Calculated properties

Crystal, Space group, Functional, Result
AuAl5Te8, P-42m, HSE06 hybrid DFT, high-frequency dielectric constant 7.74; refractive index n 2.78; optical anisotropy Δn 0.049; reflectance R (hν < E_g) 0.222; electronic polarizability volume 71.1 Å³ per formula unit
Na₂Zr(OH)₆, P-3, r2SCAN meta-GGA, high-frequency dielectric constant 2.65
VF5, Pnma, r2SCAN and r2SCAN+rVV10, high-frequency dielectric constant 2.58; ionic dielectric constant 9.01; refractive index n 1.61; optical anisotropy Δn 0.077; reflectance R (hν < E_g) 0.054; electronic polarizability volume 6.40 Å³ per formula unit
C₇H₅NdO₇S, P-1, HSE06 hybrid DFT, high-frequency dielectric constant 2.93; refractive index n 1.71; optical anisotropy Δn 0.315; reflectance R (hν < E_g) 0.069; electronic polarizability volume 21.0 Å³ per formula unit
Mg₂ZnTe₃, Cc, r2SCAN and r2SCAN+rVV10, high-frequency dielectric constant 5.76; ionic dielectric constant 2.41; refractive index n 2.40; optical anisotropy Δn 0.012; reflectance R (hν < E_g) 0.170; electronic polarizability volume 27.8 Å³ per formula unit
SrTiTeO6, P312, r2SCAN meta-GGA, high-frequency dielectric constant 3.74; ionic dielectric constant 8.89; refractive index n 1.93; optical anisotropy Δn 0.306; reflectance R (hν < E_g) 0.101; electronic polarizability volume 14.3 Å³ per formula unit
HoMoO₄F, P2₁/c, r2SCAN meta-GGA, high-frequency dielectric constant 3.51; ionic dielectric constant 6.37; refractive index n 1.87; optical anisotropy Δn 0.049; reflectance R (hν < E_g) 0.092; electronic polarizability volume 10.5 Å³ per formula unit
Ga₂Se₅, C2/m, HSE06 hybrid DFT, high-frequency dielectric constant 8.77; refractive index n 2.96; optical anisotropy Δn 1.205; reflectance R (hν < E_g) 0.245; electronic polarizability volume 30.0 Å³ per formula unit